With r²SCAN+U+rVV10, we obtain for Al2TiCl8 (P21/c) an energy above hull of 21 meV/atom and a density of 2.25 g/cm³.